## RbIO2Cl2 (space group Cmcm)
r2SCAN+rVV10 results
number of electrons in occupied 2p states per O atom: 4.9
oxygen 2p band centre (filled states only, valence band top at zero): -1.70 eV